DFT results

| crystal | space group | theory | result |
|---|---|---|---|
| KSrYCl6 | P-31c | r2SCAN+rVV10 | hole effective mass in the ab plane 15 m_0; hole effective mass along c 2.2 m_0 |
| C6H15SSb | P31c | r2SCAN+rVV10 | hole effective mass in the ab plane 27 m_0; hole effective mass along c 15 m_0 |
| Ba3SrPa2N6 | C2/m | DFT (r2SCAN) | hole effective mass at 8° from the a* axis 0.32 m_0; m_h* (8° from c) 3.1 m_0; hole effective mass along [010] 3.8 m_0 |
| CsLaCdBr6 | P-31c | r2SCAN+rVV10 | hole effective mass in the ab plane 8.4 m_0; hole effective mass along c 17 m_0 |
| La3WO6Cl3 | P6_3/m | DFT (r2SCAN) | hole effective mass in the ab plane 15 m_0; hole effective mass along c 0.96 m_0 |
| Na2BiInTe4 | P2/m | r2SCAN+rVV10 | hole effective mass along [010] 0.37 m_0; hole effective mass at 2° from the a* axis 0.66 m_0; m_h* (2° from c) 2.1 m_0 |
| Sr3OSe2 | C2/c | r2SCAN+rVV10 | hole effective mass at 2° from the a* axis 1.3 m_0; m_h* (2° from c) 2.3 m_0; hole effective mass along [010] 3.5 m_0 |
| Rb2In2As2O | C2/m | r2SCAN+rVV10 | hole effective mass along [010] 0.39 m_0; hole effective mass along c 2.3 m_0; m_h* (⊥ bc plane) 4.7 m_0 |